Calculated properties

DFT-r2SCAN run on ZrPdB (No. 65) finished: unit cell volume (Z = 4) = 181.6 Å³
r²SCAN+rVV10 run on Li3PH2 (No. 99) finished: conventional cell volume = 63.84 Å³, number of atoms in the cell = 6
DFT-r2SCAN run on Co5S6 (No. 148) finished: unit cell volume (hexagonal axes) = 460.0 Å³, number of formula units Z = 3
DFT-r2SCAN run on ZrNiSi2 (No. 55) finished: volume of the conventional unit cell (48 atoms) = 690.2 Å³, volume per atom = 14.38 Å³
DFT-r2SCAN run on TaNiCu (No. 187) finished: conventional cell volume (3 atoms) = 39.32 Å³, volume per atom = 13.11 Å³
DFT-PBE run on tetragonal thallium indium diselenide (No. 140) finished: unit cell volume = 477.1 Å³, number of formula units Z = 4
GFN1-xTB (tight binding) run on TiPtS2Se2 (P-3m1) (remark: doubtful: it relaxed to a cell whose proportions differ from the given one's by over 8%) finished: unit cell volume = 212.8 Å³, number of atoms in the cell = 12, volume per atom = 17.73 Å³
SevenNet-l3i5+D3(BJ) (machine-learned potential) run on CdGeO3 (R-3c) finished: cell volume (hexagonal axes, Z = 6) = 318.4 Å³
DFT (LDA) run on Na4ICl3 (No. 221) finished: cell volume V = 188.3 Å³, number of formula units Z = 1
optB86b-vdW run on C15 HfMo2 finished: conventional cell volume = 425.8 Å³, number of formula units Z = 8
PET-MAD-S 1.6+D3(BJ) (machine-learned potential) run on BiTeCl (P63mc) finished: unit cell volume (Z = 2) = 196.9 Å³
DFT-HSE06 run on GaInS2 (No. 166) finished: volume of the unit cell (hexagonal axes) = 251.8 Å³, number of formula units Z = 3
MACE-MPA-0 (machine-learned potential) run on CoAu5 (No. 123) finished: unit-cell volume = 101.9 Å³, number of atoms in the cell = 6
HSE12 run on La2SSeH2 (No. 164) finished: unit cell volume = 112.5 Å³, number of formula units Z = 1
GFN1-xTB (tight binding) run on 2H-gallium arsenide finished: unit cell volume = 96.31 Å³, number of atoms in the cell = 4, volume per atom = 24.08 Å³
DFT-r2SCAN run on C15b LaMgNi4 finished: volume of the unit cell (24 atoms) = 355.0 Å³
DFT-PBEsol run on ScSnTe (No. 129) finished: unit cell volume (Z = 2) = 145.3 Å³
r²SCAN+rVV10 run on CsFeCrF7 (No. 4) finished: cell volume = 290.8 Å³, number of atoms in the cell = 20, volume per atom = 14.54 Å³
r²SCAN+U run on iron(II) oxide (FeO) (No. 14) finished: cell volume (8 atoms) = 100.8 Å³
PET-MAD-S 1.6 (machine-learned potential) run on TiPtGe2 (Pmn21) finished: volume of the unit cell = 133.7 Å³, number of atoms in the cell = 8
PBE0 run on cubic perovskite barium zirconate finished: volume of the unit cell (Z = 1) = 73.70 Å³
AM05 run on Al2LaSi2 (P4/mmm) finished: unit cell volume = 94.27 Å³, number of formula units Z = 1
rev-vdW-DF2 run on AuGaSe2 (No. 9) finished: cell volume V = 388.0 Å³, number of formula units Z = 4
DFT-r2SCAN run on Ir2AgCu3Al2 (No. 160) finished: unit cell volume (hexagonal axes) = 320.3 Å³, number of atoms in the cell = 24, volume per atom = 13.35 Å³
DFT-r2SCAN run on Cs2KAl3Bi3H3 (No. 146) finished: unit cell volume (hexagonal axes) = 1051 Å³, number of atoms in the cell = 36
DFT-PBEsol run on FePdCo2 (No. 123) finished: unit-cell volume (Z = 1) = 47.21 Å³, volume per atom = 11.80 Å³
DFT-PBEsol run on LaMnIn5 (No. 123) finished: cell volume V (7 atoms) = 167.3 Å³
optB86b-vdW run on Ta4RhIn (No. 97) finished: cell volume (12 atoms) = 216.7 Å³
DFT-r2SCAN run on Ho2V2O7 pyrochlore finished: cell volume (88 atoms) = 987.4 Å³, volume per atom = 11.22 Å³
MACE-MPA-0+D3(BJ) (machine-learned potential) run on AuAsO4 (No. 15) finished: volume of the conventional unit cell = 378.8 Å³, number of atoms in the cell = 24
vdW-DF-C09 run on I2Br (No. 5) finished: cell volume V (Z = 4) = 438.0 Å³
DFT-r2SCAN run on CrCl3 (R-3c) finished: cell volume (hexagonal axes, Z = 6) = 493.6 Å³